Computed values

Task: estimate the r2SCAN result for La2NiAg2 [C2/m].
Answer: reflectivity (450 nm) 52 %, reflectivity (550 nm) 52 %, reflectivity (633 nm) 56 % and reflectivity (650 nm) 56 %

Task: estimate the r2SCAN result for Bi6TaO12 [R-3].
Answer: reflectivity (450 nm) 18 %, reflectivity (550 nm) 16 %, reflectivity (633 nm) 15 % and reflectivity (650 nm) 14 %

Q: What does r2SCAN give for LaPd6B [R-3m]?
A: The reflectivity (450 nm) is 46 %, the reflectivity (550 nm) is 45 %, the reflectivity (633 nm) is 51 % and the reflectivity (650 nm) is 52 %.

Task: estimate the r2SCAN result for LaYAl4 [F-43m].
Answer: reflectivity (450 nm) 57 %, reflectivity (550 nm) 63 %, reflectivity (633 nm) 62 % and reflectivity (650 nm) 63 %

Q: What does r2SCAN give for AcRu2Si2 [I4/mmm]?
A: The reflectivity (450 nm) is 39 %, the reflectivity (550 nm) is 47 %, the reflectivity (633 nm) is 44 % and the reflectivity (650 nm) is 43 %.

Q: What does r2SCAN give for Mg2PtZn3 [R-3m]?
A: The reflectivity (450 nm) is 62 %, the reflectivity (550 nm) is 63 %, the reflectivity (633 nm) is 68 % and the reflectivity (650 nm) is 68 %.

Task: estimate the r2SCAN result for Pt4Cu3Ga [I4/mmm].
Answer: reflectivity (450 nm) 54 %, reflectivity (550 nm) 57 %, reflectivity (633 nm) 57 % and reflectivity (650 nm) 58 %

Task: estimate the r2SCAN result for MgHfFe4 [F-43m].
Answer: reflectivity (450 nm) 46 %, reflectivity (550 nm) 56 %, reflectivity (633 nm) 56 % and reflectivity (650 nm) 56 %

Q: What does r2SCAN give for OsSi2 [C2/m]?
A: The reflectivity (450 nm) is 45 %, the reflectivity (550 nm) is 42 %, the reflectivity (633 nm) is 40 % and the reflectivity (650 nm) is 40 %.

Q: What does r2SCAN give for TiRhIrZn [F-43m]?
A: The reflectivity (450 nm) is 49 %, the reflectivity (550 nm) is 44 %, the reflectivity (633 nm) is 54 % and the reflectivity (650 nm) is 55 %.

Q: What does r2SCAN give for Ba3AlSn2O9 [P-3m1]?
A: The reflectivity (450 nm) is 10 %, the reflectivity (550 nm) is 8 %, the reflectivity (633 nm) is 6 % and the reflectivity (650 nm) is 5 %.

Q: What does r2SCAN give for Y2Rh4Pt2B [I4/mmm]?
A: The reflectivity (450 nm) is 55 %, the reflectivity (550 nm) is 56 %, the reflectivity (633 nm) is 51 % and the reflectivity (650 nm) is 50 %.